Compound & Symmetry & Method & Result \\
\hline
GeSiTe$_3$ & P$\bar{3}$1m, no. 162 & r2SCAN+rVV10 & shortest Si–Si distance 2.31 Å; minimum silicon–tellurium bond distance d$_{min}$ 2.51 Å; minimum germanium–tellurium bond distance d$_{min}$ 2.93 Å \\
BiInO$_4$ & Cmmm, no. 65 & r2SCAN+rVV10 & density ρ 8.09 g/cm³; E$_{compound}$ − E$_{competing}$ phases 24 meV per atom; cohesive energy (E$_{coh}$) 4.10 eV/atom \\